Simulation summary

DFT-r2SCAN run on ScPdAuGa (F-43m, no. 216) finished: cell volume = 268.2 Å³, number of atoms in the cell = 16
DFT-PBE run on TaWMo2C4 (P-6m2, no. 187) finished: cell volume (Z = 1) = 98.90 Å³, volume per atom = 12.36 Å³
DFT-r2SCAN run on CdFeO3 (R3, no. 146) finished: unit cell volume (hexagonal axes) = 340.5 Å³, number of formula units Z = 6, volume per atom = 11.35 Å³
r2SCAN+rVV10 run on SbB2O3(CO3) (P63/mmc) finished: unit cell volume = 257.4 Å³, number of formula units Z = 2, volume per atom = 12.87 Å³
DFT-HSE06 run on TlScS2 (R-3m, no. 166) finished: volume of the unit cell (hexagonal axes, Z = 3) = 280.1 Å³, volume per atom = 23.34 Å³
DFT-r2SCAN run on SnGePb4 (P3m1) finished: cell volume = 225.2 Å³, number of formula units Z = 1
r2SCAN+rVV10 run on CuHgAuSnTe4 (I-4, no. 82) finished: volume of the conventional unit cell = 498.1 Å³, number of atoms in the cell = 16, volume per atom = 31.13 Å³
Stillinger-Weber (force field) run on Hg4TeS3 (P-43m, no. 215) finished: unit cell volume = 216.4 Å³, number of formula units Z = 1, volume per atom = 27.05 Å³
MACE-MPA-0 (machine-learned potential) run on BaMg2Bi2 (P-3m1, no. 164) finished: cell volume (Z = 1) = 173.2 Å³, volume per atom = 34.65 Å³
DFT-PBEsol run on Zr6RuPbSe (P-6) finished: volume of the unit cell = 184.1 Å³, number of formula units Z = 1, volume per atom = 20.46 Å³
DFT-PBE run on Zr3Mn (P4/mmm, no. 123) finished: volume of the unit cell = 78.36 Å³, number of atoms in the cell = 4
DFT-HSE06 run on La2NbO5 (Pnma, no. 62) finished: volume of the conventional unit cell (Z = 4) = 516.8 Å³
DFT-r2SCAN run on Ba2Ru3Ga8 (C2/m, no. 12) finished: conventional cell volume (26 atoms) = 552.5 Å³
DFT-r2SCAN run on LaPd5Sn2 (Immm) finished: volume of the unit cell = 315.8 Å³, number of formula units Z = 2, volume per atom = 19.74 Å³
r2SCAN+D3 run on HgF (I4/mmm, no. 139) finished: unit-cell volume (8 atoms) = 144.5 Å³
r2SCAN+rVV10 run on Ra4AsBr4 (C2/m, no. 12) finished: unit-cell volume (Z = 2) = 794.3 Å³
DFT-r2SCAN run on MgAlPS (Pca21, no. 29) finished: unit-cell volume = 346.2 Å³, number of atoms in the cell = 16, volume per atom = 21.64 Å³
DFT-r2SCAN run on LiTi6C5O2 (R-3m, no. 166) finished: conventional cell volume (hexagonal axes, Z = 6) = 828.2 Å³
DFT-PBEsol run on Mn3Ag2Zn5 (P4/mmm, no. 123) finished: volume of the conventional unit cell = 137.1 Å³, number of formula units Z = 1
DFT-r2SCAN run on LuHf2Ta4N8 (P2/m) finished: volume of the conventional unit cell = 177.6 Å³, number of atoms in the cell = 15, volume per atom = 11.84 Å³
r2SCAN+U run on Ba3Ni2O6 (R-3c, no. 167) finished: volume of the conventional unit cell (hexagonal axes) = 959.6 Å³, number of formula units Z = 6
PET-OMat-S (machine-learned potential) run on ScBi2FeO6 (R3) finished: cell volume (hexagonal axes, 30 atoms) = 403.9 Å³
DFT-HSE06 run on In2Te3 (Cc, no. 9) finished: unit cell volume = 746.6 Å³, number of atoms in the cell = 20
rev-vdW-DF2 run on CaBi (P63/mmc, no. 194) finished: unit-cell volume (Z = 4) = 268.7 Å³
DFT-PBEsol run on Mg4ZrTiO8 (C2/m, no. 12) finished: cell volume = 314.7 Å³, number of formula units Z = 2, volume per atom = 11.24 Å³
DFT-r2SCAN run on ordered ScHf0.5Zr0.5NO2 (C2, no. 5) finished: volume of the unit cell (20 atoms) = 247.4 Å³
DFT-r2SCAN run on Pb3ZnSe4 (R-3m) finished: volume of the unit cell (hexagonal axes) = 637.5 Å³, number of formula units Z = 3
DFT-HSE06 run on InSBr (P21/c, no. 14) finished: volume of the unit cell = 374.9 Å³, number of atoms in the cell = 12, volume per atom = 31.24 Å³
DFT-HSE06 run on Ti4S5O (C2) finished: cell volume = 330.7 Å³, number of atoms in the cell = 20
r2SCAN+D3(BJ) run on Cd5OS4 (I-4m2, no. 119) finished: volume of the conventional unit cell = 456.1 Å³, number of formula units Z = 2, volume per atom = 22.80 Å³
r2SCAN+rVV10 run on Cd3AsI3 (Pm, no. 6) finished: unit cell volume (7 atoms) = 256.4 Å³
DFT-r2SCAN run on Ba2ZnTeO6 (R-3m) finished: volume of the conventional unit cell (hexagonal axes) = 846.3 Å³, number of formula units Z = 6